DFT results

formula, symmetry, theory, result
intermetallic BaAg2InSn, "Imm2, #44", r²SCAN, magnitude of e²qQ/h at the In site 91.5 MHz; highest-frequency In NQR line 15.2 MHz; electric field gradient (EFG) Vzz at tin nuclei 6.00 ×10²¹ V/m²; η of the EFG at Sn 0.49
Co4AlGe (cobalt aluminum germanide), "Pmc21, #26", r²SCAN, magnitude of e²qQ/h at the Ge site 23.4 MHz; highest-frequency Ge NQR line 3.87 MHz
TiBr2Cl, "Amm2, #38", r²SCAN+U+rVV10, magnitude of e²qQ/h at the Cl site 13.9 MHz; highest-frequency Cl NQR line 6.99 MHz
Na3MnTi2Te6 (sodium manganese titanium telluride), "C2/m, #12", r²SCAN+rVV10, magnitude of e²qQ/h at the Ti site 15.6 MHz; highest-frequency Ti NQR line 3.09 MHz
SrMgNiH4 (strontium magnesium nickel hydride), "P213, #198", r²SCAN, magnitude of e²qQ/h at the Mg site 12.8 MHz; highest-frequency Mg NQR line 3.83 MHz; electric field gradient (EFG) Vzz at nickel nuclei -4.13 ×10²¹ V/m²; η of the EFG at Ni 0.00; magnitude of e²qQ/h at the Ni site 16.2 MHz; highest-frequency Ni NQR line 8.10 MHz
intermetallic Nb2Ir9Cu, "P4/mmm, #123", r²SCAN, magnitude of e²qQ/h at the Cu site 2.86 MHz; highest-frequency Cu NQR line 1.43 MHz
Sr2MnZn3Ge4 (strontium manganese zinc germanide), "P-4m2, #115", r²SCAN, magnitude of e²qQ/h at the Mn site 8.76 MHz; highest-frequency Mn NQR line 2.63 MHz
Lu2Cu2O2SeS, P4mm, r²SCAN, magnitude of e²qQ/h at the S site 2.30 MHz; highest-frequency S NQR line 1.15 MHz
RbKSiS3, "C2/m, #12", r²SCAN+rVV10, magnitude of e²qQ/h at the K site 1.62 MHz; highest-frequency K NQR line 0.909 MHz; electric field gradient (EFG) Vzz at silicon nuclei -3.67 ×10²¹ V/m²; η of the EFG at Si 0.75
CuVO4 (copper vanadium oxide), "Imma, #74", r²SCAN+rVV10, magnitude of e²qQ/h at the V site 7.17 MHz; highest-frequency V NQR line 1.53 MHz
NbNiGe2 (niobium nickel germanide), "P4/nmm, #129", r²SCAN, magnitude of e²qQ/h at the Ni site 6.99 MHz; highest-frequency Ni NQR line 3.50 MHz
Nd2CuScS5 (neodymium copper scandium sulfide), "Cmc21, #36", r²SCAN, magnitude of e²qQ/h at the Sc site 13.1 MHz; highest-frequency Sc NQR line 2.74 MHz
Cs4Mn3SnBr12 (cesium manganese tin bromide), "Im-3m, #229", r²SCAN+U+rVV10, magnitude of e²qQ/h at the Mn site 17.7 MHz; highest-frequency Mn NQR line 5.31 MHz; electric field gradient (EFG) Vzz at tin nuclei 0.00 ×10²¹ V/m²
Ba2ZnThTe5 (barium zinc thorium telluride), "Cmc21, #36", r²SCAN+rVV10, magnitude of e²qQ/h at the Th site 997 MHz; highest-frequency Th NQR line 287 MHz
NH4VO2(HPO4), "Pca21, #29", r²SCAN+rVV10, magnitude of e²qQ/h at the V site 6.96 MHz; highest-frequency V NQR line 1.46 MHz; electric field gradient (EFG) Vzz at phosphorus nuclei -2.91 ×10²¹ V/m²; η of the EFG at P 0.17
Ga2ZrI4Br2, "C2/m, #12", r²SCAN+rVV10, magnitude of e²qQ/h at the Zr site 18.8 MHz; highest-frequency Zr NQR line 5.61 MHz; electric field gradient (EFG) Vzz at iodine nuclei -17.9 ×10²¹ V/m²; η of the EFG at I 0.24; magnitude of e²qQ/h at the I site 297 MHz; highest-frequency I NQR line 88.1 MHz
ZnGaAl, Amm2, r²SCAN, magnitude of e²qQ/h at the Ga site 15.1 MHz; highest-frequency Ga NQR line 7.67 MHz; electric field gradient (EFG) Vzz at aluminum nuclei 0.36 ×10²¹ V/m²; η of the EFG at Al 0.63; magnitude of e²qQ/h at the Al site 1.29 MHz; highest-frequency Al NQR line 0.362 MHz
SrAlRuO6 (strontium aluminum ruthenium oxide), "P312, #149", r²SCAN, magnitude of e²qQ/h at the Al site 0.501 MHz; highest-frequency Al NQR line 0.150 MHz; electric field gradient (EFG) Vzz at ruthenium nuclei -15.2 ×10²¹ V/m²; η of the EFG at Ru 0.00; magnitude of e²qQ/h at the Ru site 169 MHz; highest-frequency Ru NQR line 50.7 MHz
C16H20Cl2FeMnN6O2, "P-1, #2", r²SCAN+rVV10, magnitude of e²qQ/h at the Cl site 9.80 MHz; highest-frequency Cl NQR line 5.04 MHz
Mn2Fe5AlB2, P4/mbm, r²SCAN, magnitude of e²qQ/h at the Al site 0.875 MHz; highest-frequency Al NQR line 0.262 MHz; electric field gradient (EFG) Vzz at boron nuclei -0.38 ×10²¹ V/m²; η of the EFG at B 0.47; magnitude of e²qQ/h at the B site 0.373 MHz; highest-frequency B NQR line 0.193 MHz
Cs2Cr2USe6 (cesium chromium uranium selenide), "C2/m, #12", r²SCAN+rVV10, magnitude of e²qQ/h at the Cr site 2.48 MHz; highest-frequency Cr NQR line 1.25 MHz
intermetallic BaCa2Ag9, "R-3m, #166", r²SCAN, magnitude of e²qQ/h at the Ca site 0.219 MHz; highest-frequency Ca NQR line 0.047 MHz
Hg2Co2O2(SO4)2·H2O, "Pbcm, #57", r²SCAN+U, magnitude of e²qQ/h at the H site 0.200 MHz; highest-frequency H NQR line 0.155 MHz; electric field gradient (EFG) Vzz at sulfur nuclei -1.18 ×10²¹ V/m²; η of the EFG at S 0.92; magnitude of e²qQ/h at the S site 1.97 MHz; highest-frequency S NQR line 1.12 MHz